Computed values

Calculations on W2Si (space group P-31m) (+2% biaxial strain in the (0001) plane, other dimensions held) with PBEsol yield a reflectance at 589 nm of 52.65 %, a refractive index at 589 nm of 4.606, an extinction coefficient at 589 nm of 2.736, a refractive index at 193 nm of 1.287 and an extinction coefficient at 193 nm of 2.496.